Simulation summary

crystal  symmetry  method  result
ScSI  Pmmn  optB86b-vdW  volume of the unit cell 174.6 Å³; number of formula units Z 2
ordered In₀.₆Ga₀.₄As  Imm2  r2SCAN meta-GGA  volume of the unit cell 521.5 Å³; number of atoms in the cell 20